First-principles data

According to EAM (force field), trigonal NiCu2 in P-3m1 has a volume of the conventional unit cell (Z = 1) of 34.56 Å³.

According to r²SCAN, tetragonal Ca4SiP in P4/mmm has a unit cell volume (6 atoms) of 170.1 Å³.

At the r²SCAN+rVV10 level, triclinic Ta2NO7 in P-1 shows a unit-cell volume of 988.0 Å³ and a number of atoms in the cell of 80.

At the mBEEF level, tetragonal Si5C in I-4m2 shows a cell volume (Z = 2) of 195.6 Å³ and a volume per atom of 16.30 Å³.